First-principles data

Task: estimate the PBE result for RhBe (Pm-3m).
Answer: magnetic moment 0.00 μB/formula unit

Q: What does r²SCAN give for B4 Ca2 Rh5 (Fmmm, #69)?
A: The magnetic moment is 0.00 μB/formula unit.

Q: What does PBEsol give for Co10InRh3Ni2 (Pm) (remark: another spin order may be lower)?
A: The magnetic moment is 19.23 μB/formula unit.

Task: estimate the r2SCAN+rVV10 result for Sr3Fe2O4Cl2 (I4/mmm).
Answer: magnetic moment 0.00 μB/formula unit

Q: What does PBEsol give for ZrTi2S (Cmcm)?
A: The magnetic moment is 0.00 μB/formula unit.

Task: estimate the r²SCAN result for Co2 Fe1 Mn1 (Fm-3m, #225).
Answer: magnetic moment 9.11 μB/formula unit

Q: What does r²SCAN give for B6 Ca1 Hf1 O18 Sr6 (R-3, #148)?
A: The magnetic moment is 0.00 μB/formula unit.

Task: estimate the r2SCAN+U+rVV10 result for I6 Sb1 Tl1 V1 (P312, #149).
Answer: magnetic moment 0.00 μB/formula unit

Q: What does r²SCAN give for Cs2 Eu1 F6 Na1 (Fm-3m, #225)?
A: The magnetic moment is 6.0 μB/formula unit.

Q: What does r²SCAN give for Mg2 N6 Ta3 W1 (P6_3/mcm, #193)?
A: The magnetic moment is 0.99 μB/formula unit.

Q: What does PBEsol give for LuY2Fe6Co3 (R-3m) (remark: another spin order may be lower)?
A: The magnetic moment is 15.19 μB/formula unit.

Q: What does PBEsol give for K3 O8 Ta1 (I-42m, #121)?
A: The magnetic moment is 0.00 μB/formula unit.

Q: What does OFR2 give for SrLaVO4 (I4mm) (remark: other calculations of this phase find no net moment)?
A: The magnetic moment is 2.00 μB/formula unit.

Q: What does r²SCAN give for Ca5VN5 (Pbcm)?
A: The magnetic moment is 0.00 μB/formula unit.

Task: estimate the r²SCAN result for Co1 Fe1 (P2/c, #13) (remark: another spin order may be lower).
Answer: magnetic moment 4.57 μB/formula unit

Q: What does r²SCAN give for Ga1 In1 Se4 Te1 (Cc, #9)?
A: The magnetic moment is 0.00 μB/formula unit.

Task: estimate the LDA result for Se2 Tl1 Y1 (P6_3/mmc, #194).
Answer: magnetic moment 0.00 μB/formula unit

Q: What does r²SCAN give for Nb1 O6 Rb2 Ta1 (P4mm, #99)?
A: The magnetic moment is 0.00 μB/formula unit.

Q: What does r²SCAN give for W2C (Pbcn)?
A: The magnetic moment is 0.00 μB/formula unit.

Q: What does r2SCAN+rVV10 give for Zn3AlAs3 (Cm)?
A: The magnetic moment is 0.00 μB/formula unit.

Q: What does r²SCAN give for Ba2 Fe1 O6 Sn1 (I4/mmm, #139)?
A: The magnetic moment is 4.0 μB/formula unit.

Task: estimate the r2SCAN+rVV10 result for Ca1 Dy2 Se4 (P2/m, #10) (remark: 4f moments left out).
Answer: magnetic moment 0.00 μB/formula unit

Task: estimate the LDA result for MnP-type FeAs (Pnma, #62).
Answer: magnetic moment 0.00 μB/formula unit

Q: What does r2SCAN+rVV10 give for Fe2 Ge3 (P-4c2, #116)?
A: The magnetic moment is 0.00 μB/formula unit.